Simulation summary

With DFT-r2SCAN, we obtain for Pt2MnGa (space group #225) a volume of the unit cell of 236.7 Å³ and a number of atoms in the cell of 16.
Calculations on InGaNAs (space group #6) with DFT-PBEsol yield a unit cell volume of 150.6 Å³, a number of formula units Z of 2 and a volume per atom of 18.82 Å³.
Calculations on HfGeO4 (space group #88) with DFT-HSE06 yield a unit cell volume (Z = 4) of 247.4 Å³ and a volume per atom of 10.31 Å³.
With DFT-r2SCAN, we obtain for Ti2CuBe2 (space group #127) a volume of the conventional unit cell (10 atoms) of 123.9 Å³.
With DFT-r2SCAN, we obtain for YPd2In2 (space group #11) a volume of the unit cell (Z = 2) of 212.9 Å³.
With DFT-PBEsol, we obtain for Ba2RuRhGe2 (space group #115) a unit cell volume of 152.9 Å³, a number of formula units Z of 1 and a volume per atom of 25.49 Å³.
With HISS, we obtain for LiCdTi2Al2Ga2 (space group Fmm2) a cell volume of 1012 Å³ and a number of formula units Z of 8.
With MS-PBEl, we obtain for K2RbAsF6 (space group #225) a volume of the unit cell (Z = 4) of 845.9 Å³ and a volume per atom of 21.15 Å³.
With r2SCAN+rVV10, we obtain for CdGeN2 (space group Pna21) a unit cell volume of 208.2 Å³, a number of formula units Z of 4 and a volume per atom of 13.01 Å³.
With MACE-MPA-0 (machine-learned potential), we obtain for Cu2HgGeS4 (space group #42) a cell volume of 656.7 Å³ and a number of atoms in the cell of 32.
Calculations on Hf2PtS2Te2Se2 (space group #8) with r2SCAN+D3(BJ) yield a volume of the unit cell (18 atoms) of 458.6 Å³.
With r2SCAN+rVV10, we obtain for BaSr2BN3 (space group #99) a unit-cell volume (7 atoms) of 129.1 Å³ and a volume per atom of 18.44 Å³.